crystal & space group & functional & remark & energy of mixing from SiO2 and GeO2 in the C2/c structure [meV/atom] \\
\hline
triclinic SiGe$_7$O$_{16}$ & P1 & PBEsol+D3(BJ) & doubtful: it includes the strain energy of another functional's geometry & 4.858 \\